rVV10 gives a two-dimensional crystal of Hf3Ti2S4Se6 (space group Cm) (2-layer slab) an energy of cleavage of 0.41 J/m^2.